First-principles data

| Compound | Symmetry | Case | Theory | Remark | Surface energy per unit area [J/m2] |
|---|---|---|---|---|---|
| Zr3Fe2Au (101) surface | P4/mmm | d_slab = 5.9 Å | DFT-HSE06 | doubtful: it includes the strain energy of another functional's geometry | 1.57 |
| Ca2AuBi | Fm-3m | (110) surface, 10.6 Å film | DFT-r2SCAN | - | 0.56 |
| La3Cu (100) surface | Pnma | d_slab = 3.5 Å | DFT-HSE06 | doubtful: it includes the strain energy of another functional's geometry | 0.96 |
| MnSn2 (101) surface | I4/mcm | - | DFT-r2SCAN | - | 0.71 |
| Zn2OH(OH) | Cmc21 | (010) surface | DFT-r2SCAN | - | 0.06 |
| Ag3In | I4/mmm | (100) surface, 4.2 Å film | DFT (LDA) | doubtful: it includes the strain energy of another functional's geometry | 1.12 |
| FePd15Sn4 (112) surface | P4/mmm | - | DFT-r2SCAN | - | 1.50 |
| Bi2CuO4 | I4cm | (100) surface, ending in half a plane of Cu over O | DFT-r2SCAN | - | 0.18 |
| K3BP2 (22-1) surface | C2/c | - | r2SCAN+rVV10 | - | 0.35 |
| Ti3SnO8 (11-1) surface | P2 | - | DFT-r2SCAN | - | 1.18 |
| Rh4CoAl5 | P4/mmm | (110) surface, 8.3 Å film | DFT-HSE06 | doubtful: it includes the strain energy of another functional's geometry | 2.11 |
| Ca3Pt7Al2 | R-3m | (10-11) surface, ending in half a plane of Ca over Pt | DFT-r2SCAN | - | 1.42 |
| BeZnPo2 | I-42d | (103) surface | r2SCAN+rVV10 | - | 0.56 |
| MgTa4O11 (110) surface | C2 | - | DFT-r2SCAN | - | 1.17 |
| ZnInGaSe4 (103) surface | I-4 | - | DFT-r2SCAN | - | 0.53 |
| Hf2Ge3 | Pmmn | (110) surface | r2SCAN+rVV10 | - | 1.53 |
| Ba2YF7 (001) surface | C2/c | - | DFT-r2SCAN | - | 0.54 |
| sinoite (Si2ON2) | - | (100) face, terminated by half a layer of O over Si | DFT-r2SCAN | - | 2.72 |
| ZrCoIrIn (100) surface | F-43m | terminated by half a layer of CoIr over ZrIn | DFT-r2SCAN | - | 2.23 |
| CaSb (11-20) surface | P63/mmc | d_slab = 14.2 Å | r2SCAN+SOC | doubtful: the k-mesh, or the interpolation on it, may be too coarse | 0.57 |
| La6Ni6P17 (211) surface | I-43m | ISPIN = 1 | DFT-r2SCAN | - | 1.22 |
| A15 Nb3Te (221) surface | - | - | DFT (LDA) | - | 2.13 |
| MgBe4Se5 | P21 | (20-1) surface | r2SCAN+rVV10 | - | 0.60 |
| orthorhombic MnNiGe (001) surface | - | terminated by Mn over Ge | DFT-r2SCAN | - | 1.70 |